Calculated properties

r2SCAN gives Al2Ge9 (Pmma) a conventional cell volume (22 atoms) of 481.6 Å³ and a volume per atom of 21.89 Å³.
rVV10 gives AlSiTe (C2/m) a conventional cell volume of 333.8 Å³, a number of formula units Z of 4 and a volume per atom of 27.81 Å³.